Computed values

formula & space group & method & compression modulus [GPa] \\
\hline
intermetallic TaFe4Rh & F-43m & r2SCAN meta-GGA & 193 \\